Simulation summary

HSE gives the Ta_W–H_i pair in 2H-WSe2 an Eb (Fermi level at the valence band maximum, isolated defects minus complex) of 0.68 eV, an Eb (Fermi level in the middle of the gap, isolated defects minus complex) of 0.68 eV, an Eb (Fermi level at the conduction band minimum, isolated defects minus complex) of 0.41 eV and an Eb (neutral pair from neutral constituents, isolated defects minus complex) of 1.86 eV.
r²SCAN predicts that the N_C–H_i pair in 3C-SiC has an Eb (N_C^• + H_i^• ⇌ (N_C-H_i)^••, isolated defects minus complex) of -0.42 eV and an Eb (N_C^• + H_i′ ⇌ (N_C-H_i)^×, isolated defects minus complex) of 0.64 eV.
HSE gives F on O's site next to Ga on Hf's site in HfZrO4 in Pc (an ordered alloy) (remark: the host may rearrange around Ga_Hf(+1)) an Eb (Fermi level at the host's own trapped hole's level, isolated defects minus complex) of 0.06 eV.
HSE gives the N_O–V_Y pair in cubic Y2O3 (remark: the host may rearrange around v_Y(+2); a lower state of v_Y(+2) may be missing) an Eb (Fermi level at the host's own trapped hole's level, isolated defects minus complex) of 3.41 eV.